Calculated properties

| compound | space group | functional | E<sub>surf</sub> [J/m²] | work function [eV] |
|---|---|---|---|---|
| AsTe<sub>2</sub>Ti<sub>2</sub> | #166 | r²SCAN+rVV10, for its lowest face | 0.19 | 5.03 |